r2SCAN+rVV10 run on C₁₃H₁₈N₂O₄ (P-1) finished: E_above_hull = 116 meV per atom, cohesive energy of the solid = 4.76 eV/atom, volumetric mass density = 1.33 g/cm³
r2SCAN+rVV10 shifted to the HSE06 gap run on BaBiTe₂F (P4/nmm) finished: ordinary refractive index at 589 nm = 1.68, index of refraction along c at a wavelength of 589 nm = 3.09
r2SCAN run on CrMnGa (I4mm) finished: imaginary part of the interband dielectric function at 3 eV = 17, imaginary part of the interband dielectric function at 5 eV = 9.5
HSE06 run on Fe3V2P6O24Te (P1) finished: size of the largest magnetic moment inside any iron atomic sphere = 4.05 μ_B, size of the largest magnetic moment inside any vanadium atomic sphere = 2.17 μ_B
r2SCAN run on ScRu₂P₂ (I4/mmm) finished: volume per atom = 14.7 Å³/atom
r2SCAN+rVV10 run on C₈H₁₀Cl₂O₄Pb₂ (P2₁/c) finished: mean net atomic charge of Pb from Bader analysis = 1.45 e, mean net atomic charge of H from Bader analysis = 0.02 e, mean net atomic charge of C from Bader analysis = 0.43 e, mean net atomic charge of O from Bader analysis = -1.29 e, mean net atomic charge of Cl from Bader analysis = -0.68 e
r2SCAN + spin-orbit coupling run on NaErS₂ (R-3m), holes finished: S at carrier concentration 1e+18 cm⁻³ and T = 300 K = 512 μV/K, S at carrier concentration 1e+19 cm⁻³ and T = 300 K = 320 μV/K, S at carrier concentration 1e+20 cm⁻³ and T = 300 K = 166 μV/K, S at carrier concentration 1e+21 cm⁻³ and T = 300 K = 86 μV/K
r2SCAN run on Ca₂AgZn₂P₃ (P6₃/mmc) finished: interband threshold energy Eib = 1.44 eV, solar absorptance αs (opaque) = 66 %, daylight transmittance of a 10 nm film = 46 %, width of the photon-energy range with hyperbolic dispersion = 0.00 eV, average interband dielectric loss factor ε″ over the 800–2500 nm band = 0.31
HSE06 run on MgNiAu₂O₆ (C2/c) finished: calculated band gap in one spin channel = 3.21 eV
PBEsol run on Cs₂LiCrBr₆ (P-3m1) finished: magnetic moment per atom = 0.30 Bohr magnetons per atom
r2SCAN run on ScZr₃Co₄ (Pmmm) finished: magnetic moment per atom = 0.40 Bohr magnetons per atom
r2SCAN with HSE06 band edges run on Li3BN2 (P21/c), Ce on Li's site, site 4e at 0.25 0.52 0.5, in the growth that favours it most (remark: further charges may be stable) finished: E_form at the VBM (q = -3) = 17.62 eV
HSE06 + spin-orbit coupling run on strontium orthovanadate (Sr₃V₂O₈) (R-3m), holes finished: S at carrier concentration 1e+18 cm⁻³ and T = 900 K = 845 μV/K, S at carrier concentration 1e+19 cm⁻³ and T = 900 K = 647 μV/K, S at carrier concentration 1e+20 cm⁻³ and T = 900 K = 448 μV/K, S at carrier concentration 1e+21 cm⁻³ and T = 900 K = 250 μV/K
r2SCAN run on Cs₂NaPbF₆ (Fm-3m) finished: unsigned on-site spin magnetic moment (Pb, w/ SOC) = 0.17 μ_B
r2SCAN run on KTb₂CuS₄ (Cmcm) finished: Fröhlich coupling constant α for electrons = 1.87, binding energy of the electron polaron = 61 meV, effective mass of the electron polaron = 1.0 m0, Frohlich coupling strength for holes = 2.08, polaron binding energy for holes = 69 meV, m_pol (holes) = 1.4 m0
r2SCAN run on HfIrPt (Cmcm) finished: average interband dielectric loss factor ε″ over the 800–2500 nm band = 28
PBEsol run on Ru₃Sn₂Si (Cmmm) finished: wavenumber of the lowest-lying optical phonon at the Brillouin zone centre (negative if imaginary) = 55.56 cm^-1
r2SCAN run on PtBiSe (Pmn21), +1.5% shear strain between [001] and [100] finished: calculated E_gap = 0.00 eV; vs measured: unstrained PtBiSe (pyrite type): band gap 0 eV (a metal, no gap)
r2SCAN run on CaZrTi₂O₇ (P-1) finished: self-trapped electron level depth = 1.34 eV, EST (electron) = 0.58 eV, small electron polaron binding energy on a metal or metalloid site = 0.58 eV
r2SCAN+U run on FrFePO₄·6H₂O (Imm2) finished: Curie-Weiss temperature θCW = -0.31 K
r2SCAN run on MgCo₂Sn₄ (R-3m) finished: volume per atom = 20.2 Å³/atom
r2SCAN run on Ta₅P₄ (I4/m) finished: ratio of absorption cross-section to particle volume for a small sphere suspended in water at wavelengths of 400 to 700 nm = 14 μm²/μm³, ratio of absorption cross-section to particle volume for a small sphere suspended in water at wavelengths of 700 to 1350 nm = 4.9 μm²/μm³
r2SCAN+rVV10 run on TaN(100) (Fm-3m)/NiSi(111) (Pnma) stack finished: interfacial work of separation = 2.83 J m-2, shortest nearest-neighbour distance across the interface = 1.94 angstrom
r2SCAN run on alpha-Ti₂Be₁₇ finished: calculated E_gap = 0.00 eV
r2SCAN+rVV10 run on Se₀.₅₄Ge₀.₃₉Te₀.₀₇ glass (remark: a learned potential made the glass; this method failed its lab check; its conductivities tend to be low) finished: vibrational thermal conductivity at 600 K in the Allen–Feldman model = 0.159 W/m·K
r2SCAN and r2SCAN+rVV10 run on In₂Se₂S (I4₁md) finished: max. EO coefficient rij = 2.53 pm/V, max. electro-optic FOM (n³r) = 26.5 pm/V, maximum n³r/ε with ε along the applied field = 3.74 pm/V
r2SCAN run on HfOsSi (P-62m) finished: electric field gradient Vzz at Hf = -8.30 ×10²¹ V/m², Hf NQCC (absolute value) = 676 MHz, position of the highest-frequency peak in the hafnium NQR spectrum = 143 MHz
r2SCAN+U run on Mn₃Al₂O₈ (C2/m) finished: volumetric mass density = 4.33 g/cm³, E_hull (compound itself excluded from the hull) = 121 meV per atom
r2SCAN + spin-orbit coupling run on NH4CsF2 (Pnma), holes (remark: The holes are so heavy that they may hop rather than move in bands, which the calculation assumes) finished: S at carrier concentration 1e+18 cm⁻³ and T = 300 K = 747 μV/K, S at carrier concentration 1e+19 cm⁻³ and T = 300 K = 549 μV/K, S at carrier concentration 1e+20 cm⁻³ and T = 300 K = 350 μV/K, S at carrier concentration 1e+21 cm⁻³ and T = 300 K = 154 μV/K
r2SCAN+rVV10 with HSE06 band edges run on Pm-3m ThRh3(100) on P-62m CaAgP(10-10) (remark: this method failed a lab check: a barrier's change between two metals on one substrate) finished: ΦBn = 0.17 eV, ΦBp = -0.03 eV
r2SCAN run on CsPt(SO₄)₂ (P-1) finished: magnetic moment per atom = 0.00 Bohr magnetons per atom
HSE06 run on 2H-WS2 (P63/mmc), C on S's site next to Nb on W's site finished: ε(-/2-) − Ev = 1.12 eV, Ec − ε(-/2-) = 0.39 eV